Computed values

tetragonal KMnOBr2 in P4/mbm, no. 127 / r2SCAN+rVV10 / volume of the unit cell 214.4 Å³ / number of atoms in the cell 10 / volume per atom 21.44 Å³
monoclinic Nb4Rh4As3P in Pm, no. 6 / PET-OMat-S (machine-learned potential) / volume of the unit cell 184.8 Å³ / number of formula units Z 1
hexagonal Mn2Co3Ge in P63/mmc, no. 194 / PBEsol / volume of the unit cell 142.6 Å³ / number of formula units Z 2
GeSi3O8 in C2 / rigid-ion Morse (force field) / volume of the unit cell 347.7 Å³ / number of atoms in the cell 24 / volume per atom 14.49 Å³
trigonal GaAlP2 in P3m1, no. 156 / PET-MAD-S 1.6 (machine-learned potential) / volume of the unit cell (12 atoms) 244.5 Å³
rhombohedral Y2ScAlO6 in R-3, no. 148 / PBEsol / volume of the unit cell (hexagonal axes) 337.5 Å³ / number of formula units Z 3
orthorhombic Tm5Ni2In4 in Pbam, no. 55 / r2SCAN / volume of the unit cell (Z = 2) 489.3 Å³
Co4As3PS4 in Cm / PBEsol / volume of the unit cell 335.2 Å³ / number of atoms in the cell 24